Formula & Symmetry & Theory & Volume-normalised absorption cross-section of a small spherical particle in water over 400–700 nm [μm²/μm³] & Volume-normalised absorption cross-section of a small spherical particle in water over 700–1350 nm [μm²/μm³] \\
\hline
Sr3Zn2Ga4 & C2/m & r²SCAN & 25 & 7.1 \\
GaMg5Zn & P4/mmm & r²SCAN & 8.7 & 2.6 \\
SrNiCuSi2 & I-4m2 & r²SCAN & 21 & 9.4 \\
Ag3MgSc2 & P4/mmm & r²SCAN & 26 & 7.1 \\
Co2CrMn & P4/mmm & r²SCAN & 8.8 & 5.4 \\
AgGa7Sr2 & P-4m2 & r²SCAN & 12 & 6.0 \\
BaIn2Mg6 & P4/mmm & r²SCAN & 14 & 3.4 \\
Ni5Zn7Zr & Imm2 & r²SCAN & 17 & 4.2 \\
NiScY2 & Pnma & r²SCAN & 17 & 5.6 \\
LaNiSi & I4_1md & r²SCAN & 20 & 6.1 \\
Nb2TaW2 & Cmcm & r²SCAN & 12 & 4.7 \\
RhZr & Cmcm & r²SCAN & 13 & 5.2 \\
Cu3S2Se2Si & C2 & r²SCAN & 2.6 & 17 \\
Li6Pt2Cu & R-3m & r²SCAN & 18 & 8.8 \\
BiPd2 & I4/mmm & r²SCAN & 16 & 6.1 \\
B4Ir3La2Ru2 & Fmmm & r²SCAN & 12 & 5.4 \\
CuRhScZn & F-43m & r²SCAN & 20 & 6.8 \\
Sr2AgAuP2 & P-6m2 & r²SCAN & 8.8 & 1.8 \\
Mg3NbPt12 & P4/mmm & r²SCAN & 11 & 3.4 \\
Ni9Sn2Zr & P4/mmm & r²SCAN & 16 & 2.9 \\
GaLaRu & C2/m & r²SCAN & 15 & 6.4 \\
InRh2Zr2 & P4/mbm & r²SCAN & 13 & 5.4 \\
Ag3Au4Zn2 & C2/m & r²SCAN & 31 & 1.1 \\
In2Mg6Sn & P4_2/mnm & r²SCAN & 5.9 & 1.7 \\